DFT results

CdS (P3_121)
functional: DFT (LDA)
remark: doubtful
conventional cell volume (6 atoms): 115.3 Å³